{"formula": "SrZn2Al2", "sg": "I4/mmm, tetragonal", "xc": "r²SCAN", "modulus of elasticity in shear [GPa]": 45.4, "elastic modulus (E) [GPa]": 110, "negative ratio of transverse to axial strain": 0.21, "crystal density [g/cm3]": 4.45, "bulk modulus [GPa]": 62.6, "elastic anisotropy (universal index)": 0.35}
{"formula": "TiTa2N2", "sg": "R-3m, rhombohedral", "xc": "r²SCAN", "modulus of elasticity in shear [GPa]": 129, "elastic modulus (E) [GPa]": 337}
{"formula": "ScTaN2", "sg": "P6_3/mmc, hexagonal", "xc": "r²SCAN", "modulus of elasticity in shear [GPa]": 212, "elastic modulus (E) [GPa]": 512}
{"formula": "Pd4Au3Sn2", "sg": "C2/m, monoclinic", "xc": "r²SCAN", "modulus of elasticity in shear [GPa]": 33.1, "elastic modulus (E) [GPa]": 92.5, "negative ratio of transverse to axial strain": 0.40, "crystal density [g/cm3]": 13.6, "bulk modulus [GPa]": 148, "elastic anisotropy (universal index)": 1.1}